First-principles data

## BaCa (P4/mmm)
MACE-MPA-0 (machine-learned potential) results
cell volume: 102.7 Å³
number of atoms in the cell: 2

## NiAlTaO6 (P-31c, no. 163)
r²SCAN+U results
conventional cell volume (18 atoms): 170.8 Å³

## Cu2TeI3Br3 (P1, no. 1)
vdW-DF2 results
volume of the unit cell: 326.5 Å³
number of formula units Z: 1
volume per atom: 36.28 Å³

## ThCo3Si2 (P6/mmm, no. 191)
r2SCAN results
unit cell volume (6 atoms): 84.66 Å³
volume per atom: 14.11 Å³

## KLaHf2O6 (Amm2, no. 38)
PBEsol results
remark: doubtful
volume of the unit cell (20 atoms): 276.6 Å³
volume per atom: 13.83 Å³

## NiAgCu2 (I-4m2, no. 119)
WC results
cell volume V (Z = 2): 100.3 Å³

## W6Al4Ge3Si4 (I4/mmm, no. 139)
r2SCAN results
volume of the conventional unit cell: 492.3 Å³
number of atoms in the cell: 34

## Nb2SnS2Se4 (P3m1, no. 156)
rev-vdW-DF2 results
volume of the unit cell (9 atoms): 203.1 Å³
volume per atom: 22.56 Å³

## Mg2RhGa8 (P4/mmm, no. 123)
r2SCAN results
unit cell volume: 190.6 Å³
number of atoms in the cell: 11

## Ni3Cu2Al (P-3m1)
r2SCAN results
unit cell volume (Z = 2): 133.7 Å³
volume per atom: 11.14 Å³

## Zr5VAu2 (P-4m2, no. 115)
PET-OMat-S (machine-learned potential) results
remark: not the ground state
cell volume V: 161.0 Å³
number of formula units Z: 1

## Cu4ZnCdO8 (F-43m, no. 216)
PBEsol results
cell volume: 601.5 Å³
number of formula units Z: 4

## NaAlGeO4 (P2/m, no. 10)
r²SCAN+rVV10 results
unit-cell volume: 140.3 Å³
number of atoms in the cell: 14

## HfMo2B2 (P4/mbm)
r2SCAN results
cell volume (10 atoms): 122.3 Å³

## Pb2ZnSSe2 (I4mm)
PBEsol results
unit cell volume (12 atoms): 295.1 Å³

## Zr2TiNbC2Si2 (Pmm2, no. 25)
r2SCAN results
unit cell volume: 123.2 Å³
number of formula units Z: 1
volume per atom: 15.41 Å³

## FePtPdNi (P2/m)
PBEsol results
unit cell volume (Z = 1): 52.38 Å³

## InGaAlN3 (P3m1, no. 156)
PET-MAD-S 1.6+D3(BJ) (machine-learned potential) results
volume of the conventional unit cell (6 atoms): 73.66 Å³

## BaTe2 (I4/mcm)
r2SCAN results
unit-cell volume: 474.5 Å³
number of atoms in the cell: 12
volume per atom: 39.54 Å³

## ordered Rb0.6K0.4I (C2/m, no. 12)
r2SCAN results
cell volume: 2164 Å³
number of atoms in the cell: 40

## TiWS3Se (P3m1, no. 156)
HSE06+D3(BJ) results
cell volume V (Z = 2): 214.9 Å³
volume per atom: 17.91 Å³

## SnS2 (Fd-3m)
PBEsol results
volume of the unit cell (Z = 16): 1110 Å³

## WMoN2 (Imm2)
PBEsol results
conventional cell volume: 80.10 Å³
number of formula units Z: 2
volume per atom: 10.01 Å³

## MgTa2C (P-3m1, no. 164)
r2SCAN results
cell volume (8 atoms): 125.5 Å³